Calculated properties

crystal, space group, system, theory, remark, result, experiment
CeTb2YN4, P2/m, -, r2SCAN, -, ΔHf -1.88 eV per atom, -
Sc3ZrCu2, P4/mmm, (103) surface, r2SCAN, -, E_surf 1.40 J m⁻², -
KCN(010) surface, #9, thickness t = 10.9 Å, optB86b-vdW, doubtful: it includes the strain energy of another functional's geometry, E_surf 0.29 J m⁻², -
Ba3Rh2O7, #139, -, HSE06, -, largest absolute integrated magnetization in any Rh atomic sphere 0.48 μB; largest absolute integrated magnetization in any O atomic sphere 0.16 μB, -
amorphous Sn15Ge12Se73, -, -, r2SCAN+rVV10, a learned potential made the glass, high-frequency relative permittivity (ε∞) 7.56; static dielectric constant 12.6, -
LaNiC2, #9, -, r2SCAN, -, modulus of rigidity 73.6 GPa; tensile modulus 188 GPa; Poisson's ratio ν 0.28; density 6.69 g/cm^3; incompressibility K 141 GPa; elastic anisotropy index Aᵁ 0.15, -
CrCoB, #69, -, r2SCAN, -, average volume per atom 8.9 Å^3/atom, -
3R-WS2, -, -2.4% equibiaxial strain in (0001), rev-vdW-DF2, -, calculated minimum direct band gap 2.233 eV, "unstrained WS2 (3R, R3m): smallest direct gap 2.06 eV (77 K, A exciton transition energy, exciton binding not added)"